Computed values

[r2SCAN] GaTaCo2 (space group Fm-3m): cell volume V = 206.6 Å³, number of atoms in the cell = 16
[PBE] Ga3Sb2N (space group Cc): volume of the unit cell (Z = 4) = 543.7 Å³